According to r2SCAN+rVV10, monoclinic Ti2CoIn (C2/m, monoclinic) has a conventional cell volume (16 atoms) of 264.1 Å³.
At the PET-OMat-S+D3(BJ) (machine-learned potential) level, orthorhombic TaNb2VO10 (Amm2, orthorhombic) shows a volume of the unit cell (Z = 2) of 467.3 Å³.
At the rSCAN level, cubic ordered Na0.25Li0.75I (Pm-3m, cubic) shows a unit cell volume (8 atoms) of 233.9 Å³ and a volume per atom of 29.23 Å³.
According to r2SCAN meta-GGA, Hf2In2N (R-3m) has a unit cell volume (hexagonal axes, 15 atoms) of 279.8 Å³ and a volume per atom of 18.65 Å³.